Simulation summary

1. TiPbTlBr$_6$ (P1): r2SCAN+U+rVV10 hole effective mass parallel to the layers 5.6 m0, m$_{dh}$* 5.0 m0, valence-band effective DOS at 300 K 2.8e+20 cm⁻³, ΔE to next VB (same spin) 0.77 eV, magnitude of the VBM offset between spin channels 0.79 eV